With r²SCAN+rVV10, we obtain for Sr2RhBiN (space group No. 123) a mass per unit volume of 6.86 g/cc. With DFT (r2SCAN), we obtain for Ca10AlTi8NbSi10O50 (space group No. 2) a mass per unit volume of 3.58 g/cc, an E_hull (compound itself excluded from the hull) of 2 meV atom⁻¹ and a cohesive energy of 6.52 eV atom⁻¹. With DFT (r2SCAN), we obtain for CaAu6Ga (space group No. 123) (remark: elastically unstable) a mass per unit volume of 13.2 g/cc. Calculations on glassy Fe–Nb–Ta (90 at.% Fe, 5 at.% Nb and 5 at.% Ta) with DFT (r2SCAN) (remark: a learned potential made the glass) yield a mass density ρ_m of 8.414 g/cc, an average atomic coordination of 12.66, a mean bond length of 2.624 Å and a formation energy of 0.138 eV atom⁻¹. Calculations on Ge–Sb–Te–Se glass (7 at.% Ge, 54 at.% Sb, 25 at.% Te and 14 at.% Se) with r²SCAN+rVV10 (remark: a learned potential made the glass) yield a dens. of 5.83 g/cc. With r²SCAN+rVV10, we obtain for Si0.58Y0.3B0.12Ox glass (remark: a learned potential made the glass) a mass density ρ_m of 3.210 g/cc, a tensile modulus of 74.607 GPa, an average cation coordination number of 4.633, a mean bond length of 1.898 Å and a formation energy of -3.185 eV atom⁻¹. With DFT (r2SCAN), we obtain for cubic CdO2 (space group Pa-3) a mass per unit volume of 6.40 g/cc, an E_hull (compound itself excluded from the hull) of 177 meV atom⁻¹ and a cohesive energy of 2.92 eV atom⁻¹. With DFT (r2SCAN), we obtain for Sr2FePdO6 (space group No. 148) a mass per unit volume of 6.13 g/cc, an E_hull (compound itself excluded from the hull) of 39 meV atom⁻¹, a cohesive energy of 4.86 eV atom⁻¹ and a total DOS at the Fermi energy of 0.17 per eV per atom. With DFT (r2SCAN), we obtain for MgAl2GeN4 (space group No. 31) a mass per unit volume of 3.89 g/cc, an E_hull (compound itself excluded from the hull) of 5 meV atom⁻¹ and a cohesive energy of 5.17 eV atom⁻¹. With DFT (r2SCAN), we obtain for LiZnInF6 (space group No. 150) a mass per unit volume of 4.74 g/cc, an E_hull (compound itself excluded from the hull) of 28 meV atom⁻¹ and a cohesive energy of 4.00 eV atom⁻¹. With r²SCAN+rVV10, we obtain for ordered Hg0.25Zn0.75O (space group No. 4) a mass per unit volume of 7.47 g/cc and a cohesive energy of 3.43 eV atom⁻¹. With DFT (r2SCAN), we obtain for YHfOF5 (space group No. 26) a mass per unit volume of 6.71 g/cc, an E_hull (compound itself excluded from the hull) of 88 meV atom⁻¹ and a cohesive energy of 6.36 eV atom⁻¹. Calculations on Mo2Se5 (space group No. 143) with r²SCAN+rVV10 yield a mass per unit volume of 6.39 g/cc, an E_hull (compound itself excluded from the hull) of 28 meV atom⁻¹ and a cohesive energy of 4.26 eV atom⁻¹. Calculations on glassy Co–B (78 at.% Co and 22 at.% B) with DFT (r2SCAN) (remark: a learned potential made the glass) yield a dens. of 8.32 g/cc. Calculations on Ba2NiZn (space group No. 160) with r²SCAN+rVV10 yield a mass per unit volume of 4.78 g/cc, an E_hull (compound itself excluded from the hull) of 43 meV atom⁻¹, a cohesive energy of 2.85 eV atom⁻¹ and a total DOS at the Fermi energy of 0.62 per eV per atom. Calculations on LiScNiPb (space group No. 216) with DFT (PBEsol) yield a mass per unit volume of 8.281 g/cc, a mean nearest-neighbor separation of 2.745 Å, an a-axis length of 6.340 Å and an average of the 8 shortest interatomic distances from the Pb site of 2.745 Å.